Crystal & Space group & Case & Method & Remark & Result \\
\hline
rhombohedral Ga₂O₃(0001)/trigonal Ge₂Sb₂Te₅(0001) heterostructure & - & - & r²SCAN+rVV10 with HSE06 band edges & - & valence-band edge of Ga₂O₃ above that of Ge₂Sb₂Te₅ -2.14 eV; conduction-band edge of Ga₂O₃ above that of Ge₂Sb₂Te₅ 2.16 eV \\
Cu2InAlTe4 & I-4 & - & r²SCAN+rVV10 & - & phonon contribution to the Helmholtz free energy (T = 50 K) 25 meV/atom; phonon contribution to the Helmholtz free energy (T = 100 K) 18 meV/atom; phonon contribution to the Helmholtz free energy (T = 200 K) -7 meV/atom; phonon contribution to the Helmholtz free energy (T = 298 K) -43 meV/atom; phonon contribution to the Helmholtz free energy (T = 600 K) -198 meV/atom; phonon contribution to the Helmholtz free energy (T = 1000 K) -463 meV/atom \\
Al₀.₇₂Si₀.₁₈Ca₀.₁O₁.₅₄ glass & - & - & r²SCAN+rVV10 & a learned potential made the glass; this method failed its lab check; its conductivities tend to be low & κ_AF(300 K) 1.23 W/(m K); thermal diffusivity α at room temperature 0.542 mm²/s \\
YHfAl & P4/nmm & - & r2SCAN & - & C11 106 GPa; C12 68.0 GPa; C13 40.4 GPa; C33 134 GPa; C44 33.1 GPa; C66 59.8 GPa \\
CeLi₂P₂ & P3̄m1, No. 164 & - & r2SCAN & - & K/G 1.54; longitudinal speed of sound 5.46 km/s; transverse elastic wave velocity v_t 3.22 km/s; average sound velocity 3.57 km/s; Debye characteristic temperature 392 K; amorphous limit of the lattice thermal conductivity 0.90 W/(m K) \\
Cu₂Sc₃ & P3̄m1, No. 164 & - & HSE06 & - & V/N 20.0 Å³/atom \\
Hf₃S₂Se₆Ta & P2/m, No. 10 & 2D sheet, number of layers: 1 & r²SCAN+D3(BJ) & - & cleaving energy 0.37 J/m2 \\
BiSb₂ScSe₂Te₄ & Pm, No. 6 & - & r²SCAN+D3(BJ) & - & hole conductivity effective mass (directional harmonic mean) 0.262 m₀; ω_max(Γ) of the simulation cell 232.0 1/cm; enthalpy of mixing ΔH_mix from the Pm end members ScSb₃Se₂Te₄ and ScBi₃Se₂Te₄ -1.060 meV/atom \\
Ag2ZnGa & Imm2 & - & r2SCAN & - & width of the hyperbolic frequency range 0.00 eV; mean imaginary part of the interband dielectric function from 800 to 2500 nm 32 \\
WC-type tantalum monoarsenide(112̄0) surface & - & - & r²SCAN+rVV10 & - & surface energy γ 2.41 J/m2 \\
Cu2CdSiSe2S2 & Fmm2 & - & r2SCAN & - & bulk modulus K 74 GPa \\
AlMoV₄ & P4/mmm, No. 123 & - & r2SCAN & - & ΔE_f -0.17 eV atom⁻¹ \\
LiZr2Rh2CuPbSn & R3m & - & r²SCAN+rVV10 & - & magnetic moment 0.00 Bohr magnetons per atom \\
Li5TlO4 & P42/nmc & Li vacancy, site 4d at 0.25 0.25 0.15 & r²SCAN with HSE06 band edges & further charges may be stable & ZPL of the conduction-band-to-defect transition (initial charge state 0) 2.19 eV; reorganisation energy λ for electron capture by a centre of charge 0 1.17 eV; average phonon energy for electron capture in charge state 0 57 meV; lower-bound Huang-Rhys factor for capture of an electron by the defect with charge 0 20.7; configuration-coordinate crossing-point barrier for electron capture by the 0 charge state 0.22 eV; luminescence band maximum for radiative capture of an electron by the defect with charge 0 1.02 eV \\
Bi₂CaO₆Sc & R3, No. 146 & - & r2SCAN & - & nearest-neighbour bond length d(Sc–O) 2.07 angstrom; nearest-neighbour bond length d(Bi–O) 2.27 angstrom; nearest-neighbour bond length d(Ca–O) 2.30 angstrom \\
S₅SnSr₂Zn & Cmc2₁, No. 36 & - & r2SCAN & - & total (electronic + ionic) dielectric constant 17.2 \\
BaCu₂O₈P₂ & P1̄, No. 2 & - & r2SCAN & - & C45 3.3 GPa; C46 6.1 GPa; C56 4.6 GPa \\
FeLa₂O₆V & P1̄, No. 2 & - & r²SCAN+U & the magnetic order is undecided & maximum atomic magnetic moment μ_max 3.43 μ_B; saturation magnetization 0.00 T; energy of the lowest non-ferromagnetic order relative to the ferromagnetic state -13 meV per magnetic atom \\
KLuPo₂ & R3̄m, No. 166 & - & r²SCAN+rVV10 & - & hole eff. mass (ab plane) 0.30 m₀; c-axis hole mass m_h,c 2.0 m₀ \\
gupeiite (triiron silicide) & - & (110) slab & BEEF-vdW, on RPBE's structures & - & adsorption energy ΔE_O calculated with the BEEF-vdW functional -0.83 eV \\
Cu₂Hf₃Se₈Tl₂(201̄) surface & C2/m, No. 12 & Tl-terminated, with Se beneath, from the bulk band edges & r²SCAN+rVV10 & - & surface IP 4.34 eV \\
Ba(H2Se)(SeH)2 & Pmc21 & - & r²SCAN+rVV10 & - & number of electrons in occupied 5p states per Ba atom 6.0; occupied Ba 5p band center relative to the valence band maximum -11.91 eV; number of electrons in occupied 1s states per H atom 0.7; occupied H 1s band center relative to the valence band maximum -4.51 eV; number of electrons in occupied 4p states per Se atom 4.7; occupied Se 4p band center relative to the valence band maximum -1.82 eV \\
Cl₂FTb & C2/c, No. 15 & - & r2SCAN & - & hole Fröhlich coupling constant 6.62; mean longitudinal optical phonon energy 34 meV \\
CuIr₅Ti₄ & P4/mmm, No. 123 & - & r2SCAN & - & electric field gradient V_zz at Cu 1.90 ×10²¹ V/m²; Cu-site field-gradient asymmetry parameter 0.00; Cu quadrupolar coupling constant C_Q (absolute value) 10.1 MHz; maximum copper nuclear quadrupole resonance (NQR) frequency 5.05 MHz \\